Simulation summary

r²SCAN+rVV10 predicts that europium-151 Mössbauer spectra of Eu3Al2As4 (C2/c, monoclinic) has a mean isomer shift δ with respect to EuF3 of -10.6 mm/s.